| formula | theory | remark | electron barrier [eV] | hole barrier [eV] |
|---|---|---|---|---|
| P21/c Pd7Se2(001) on Pm-3m KMgH3(110) | r2SCAN+rVV10 with HSE06 band edges | this method failed a lab check: a barrier's change between two metals on one substrate | 0.51 | 3.10 |
| interface between ErAs and InGaP2(110) | r2SCAN with HSE06 band edges | this method failed a lab check: a barrier's change between two contacts on one III–V crystal; this method failed a lab check: a barrier's change between two nitrides or other such compounds on Si or Ge; 4f levels left out | 0.84 | 0.89 |